Computed values

We ran r2SCAN on CHf2In8 (R-3m, rhombohedral) and found that its unit cell volume (hexagonal axes, Z = 3) is 760.0 Å³. When ordered Mg0.5Zn0.5S0.5Se0.5 (Pmm2, orthorhombic) is calculated with PBEsol+D3(BJ), the volume of the conventional unit cell (4 atoms) is 87.99 Å³. When MoTa3 (Fm-3m, cubic) is calculated with PBEsol, the cell volume (Z = 4) is 271.0 Å³ and the volume per atom is 16.94 Å³. We ran PBEsol on BeZnSi2SbP3 (P1) and found that its unit cell volume is 154.4 Å³, its number of formula units Z is 1 and its volume per atom is 19.30 Å³. We ran r2SCAN+rVV10 on C6H11Cl2N3O10 (P-1) and found that its conventional cell volume (Z = 2) is 621.4 Å³. When AlGeLiSe4 (I-4, tetragonal) is calculated with HSEsol, the unit-cell volume is 336.1 Å³ and the number of formula units Z is 2. We ran r2SCAN on zinc-blende OZn and found that its cell volume V is 94.64 Å³ and its number of formula units Z is 4. We ran r2SCAN+rVV10 on LaNO4SiTi (Cc, monoclinic) and found that its conventional cell volume (32 atoms) is 393.9 Å³. When ZnN (F-43m) is calculated with r2SCAN, the unit cell volume (8 atoms) is 92.55 Å³. We ran PET-OMat-S (machine-learned potential) on Mo3N4Ta (R-3m, rhombohedral) and found that its unit cell volume (hexagonal axes) is 249.0 Å³, its number of formula units Z is 3 and its volume per atom is 10.37 Å³. When LaScO3 (P63/mmc) is calculated with PBE, the cell volume V (10 atoms) is 152.9 Å³ and the volume per atom is 15.29 Å³. When ilmenite-type GeMgO3 is calculated with PBE+D3(BJ), the volume of the unit cell (hexagonal axes, 30 atoms) is 302.8 Å³. When CsPbCl3 (I4/mcm) is calculated with PET-MAD-S 1.6 (machine-learned potential), the conventional cell volume (20 atoms) is 711.5 Å³. We ran r2SCAN on Rh2Se4Sr (P2/c, monoclinic) and found that its cell volume V is 1581 Å³ and its number of atoms in the cell is 70. When SiAsS3 (C2/m) is calculated with LDA, the volume of the conventional unit cell (20 atoms) is 420.0 Å³. When Na2S9Sc6 (P-31m, trigonal) is calculated with r2SCAN, the cell volume (Z = 1) is 347.1 Å³ and the volume per atom is 20.42 Å³. When CuIn3La4 (Pmm2, orthorhombic) is calculated with r2SCAN+D3(BJ), the unit cell volume is 243.7 Å³ and the number of formula units Z is 1. We ran PBE on Hf7V (P-6m2, hexagonal) (remark: doubtful) and found that its conventional cell volume is 172.8 Å³ and its number of formula units Z is 1. We ran PET-OMAD-S (machine-learned potential) on Cd2HgSeTe2 (C2, monoclinic) and found that its unit-cell volume (12 atoms) is 338.8 Å³. When BaCuF3 (Pm-3m, cubic) is calculated with PET-MAD-S 1.6 (machine-learned potential), the volume of the unit cell is 74.97 Å³ and the number of atoms in the cell is 5. We ran EAM (force field) on TaZr (P-3m1, trigonal) (remark: doubtful: it relaxed to a cell whose proportions differ from the given one's by over 8%) and found that its volume of the unit cell is 82.29 Å³ and its number of atoms in the cell is 4. We ran r2SCANh on O4TiV2 (P-1, triclinic) and found that its unit cell volume is 72.73 Å³, its number of atoms in the cell is 7 and its volume per atom is 10.39 Å³. When Li7Sr8Mg3Ga8Al14N31 (P1) is calculated with r2SCAN, the unit cell volume (71 atoms) is 857.0 Å³. We ran r2SCAN on BiBr4CdCl2In (C2, monoclinic) and found that its volume of the conventional unit cell is 626.6 Å³, its number of formula units Z is 2 and its volume per atom is 34.81 Å³.